{"compound": "trigonal PtSnSSe3", "space_group": "P3m1", "method": "PBE+D3(BJ)", "remark": "doubtful: it relaxed to a cell whose proportions differ from the given one's by over 8%", "volume of the unit cell [Å³]": 131.4, "number of formula units Z": 1}
{"compound": "HT-PtTiGe", "space_group": "Pnma", "method": "r2SCAN", "volume of the unit cell (12 atoms) [Å³]": 186.7}
{"compound": "tetragonal VO", "space_group": "P4/nmm", "method": "r2SCAN", "cell volume [Å³]": 35.13, "number of formula units Z": 2, "volume per atom [Å³]": 8.782}
{"compound": "cubic SnHfSr2O6", "space_group": "Fm-3m", "method": "r2SCAN", "cell volume V (Z = 4) [Å³]": 546.4}
{"compound": "tetragonal Mo3Ti5", "space_group": "P4/mmm", "method": "HSE06", "unit cell volume (Z = 1) [Å³]": 130.6, "volume per atom [Å³]": 16.32}
{"compound": "monoclinic GaAlO3", "space_group": "C2/m", "method": "PET-OMAD-S (machine-learned potential)", "volume of the conventional unit cell (Z = 4) [Å³]": 201.7}
{"compound": "fcc Fe", "space_group": "Fm-3m", "method": "PBE", "remark": "not the ground state", "unit cell volume [Å³]": 42.18, "number of atoms in the cell": 4}
{"compound": "orthorhombic Hg2Mn2S3Te", "space_group": "Pmmm", "method": "r2SCAN", "remark": "not the ground state", "unit cell volume [Å³]": 173.5, "number of formula units Z": 1, "volume per atom [Å³]": 21.68}
{"compound": "monoclinic Np2CeNa3Te6", "space_group": "C2/m", "method": "r2SCAN+rVV10", "conventional cell volume (24 atoms) [Å³]": 791.3, "volume per atom [Å³]": 32.97}
{"compound": "TlSb", "space_group": "Fm-3m", "method": "PBEsol", "cell volume (8 atoms) [Å³]": 231.8}
{"compound": "monoclinic AlIn4PAs4", "space_group": "Cm", "method": "PET-OMAD-S (machine-learned potential)", "volume of the conventional unit cell [Å³]": 528.7, "number of formula units Z": 2, "volume per atom [Å³]": 26.43}
{"compound": "tetragonal Ni2PdCo", "space_group": "P4/mmm", "method": "r2SCAN-L", "remark": "doubtful: the cell isn't fully relaxed", "conventional cell volume (4 atoms) [Å³]": 48.05, "volume per atom [Å³]": 12.01}
{"compound": "Rb2CuSb", "space_group": "Cmcm", "method": "HSE06", "unit-cell volume [Å³]": 590.9, "number of formula units Z": 4}
{"compound": "tetragonal RuCo3Hf4", "space_group": "I4/mmm", "method": "r2SCAN", "volume of the unit cell [Å³]": 259.2, "number of atoms in the cell": 16}
{"compound": "rhombohedral Mo4Ti", "space_group": "R-3m", "method": "r2SCAN", "unit cell volume (hexagonal axes) [Å³]": 234.1, "number of formula units Z": 3}
{"compound": "triclinic CrBF6", "space_group": "P-1", "method": "r2SCAN+U", "unit cell volume (80 atoms) [Å³]": 1034}
{"compound": "tetragonal Al2AgLiSe4", "space_group": "I-42m", "method": "HSE03", "unit-cell volume [Å³]": 380.7, "number of formula units Z": 2}
{"compound": "Ti3Pt25", "space_group": "P2/m", "method": "r2SCAN", "conventional cell volume [Å³]": 425.9, "number of atoms in the cell": 28}
{"compound": "tetragonal Ga2Au2Ce", "space_group": "I4/mmm", "method": "PET-OMat-S (machine-learned potential)", "conventional cell volume (Z = 2) [Å³]": 211.9}
{"compound": "monoclinic GeSbAsSe5", "space_group": "P21", "method": "r2SCAN+rVV10", "unit cell volume (32 atoms) [Å³]": 856.6}
{"compound": "Bi6SeO12", "space_group": "R-3", "method": "r2SCAN", "unit cell volume (hexagonal axes) [Å³]": 862.4, "number of atoms in the cell": 57}
{"compound": "α-Ti", "space_group": "P63/mmc", "method": "PET-OMAD-S (machine-learned potential)", "unit cell volume (2 atoms) [Å³]": 33.42}
{"compound": "rhombohedral GaBi3Se6", "space_group": "R-3m", "method": "r2SCAN+rVV10", "cell volume (hexagonal axes) [Å³]": 783.3, "number of atoms in the cell": 30}
{"compound": "tetragonal Hf5C4N", "space_group": "I4/m", "method": "PET-OMat-S (machine-learned potential)", "cell volume [Å³]": 247.3, "number of formula units Z": 2}
{"compound": "Sr2HfZrO6", "space_group": "P21/c", "method": "HSE06", "cell volume [Å³]": 274.4, "number of atoms in the cell": 20}
{"compound": "hexagonal VMoSe4", "space_group": "P-6m2", "method": "rev-vdW-DF2", "cell volume (Z = 1) [Å³]": 121.6, "volume per atom [Å³]": 20.27}
{"compound": "In2GaN3", "space_group": "P3m1", "method": "r2SCAN-L", "unit cell volume [Å³]": 86.20, "number of atoms in the cell": 6, "volume per atom [Å³]": 14.37}
{"compound": "Ag2SiTe3", "space_group": "Imm2", "method": "r2SCAN+rVV10", "conventional cell volume [Å³]": 359.3, "number of formula units Z": 2}
{"compound": "monoclinic AuPd2Ti3BN2", "space_group": "P2/m", "method": "r2SCAN", "unit cell volume [Å³]": 429.5, "number of atoms in the cell": 36}
{"compound": "orthorhombic Al2Ru3B2", "space_group": "Cmmm", "method": "r2SCAN", "cell volume [Å³]": 155.7, "number of formula units Z": 2}
{"compound": "FrCsPtH2", "space_group": "P4/nmm", "method": "PET-MAD-S 1.6+D3(BJ) (machine-learned potential)", "unit cell volume (10 atoms) [Å³]": 261.8}
{"compound": "hexagonal GaPdZr", "space_group": "P63/mmc", "method": "PBEsol", "cell volume (Z = 2) [Å³]": 99.37}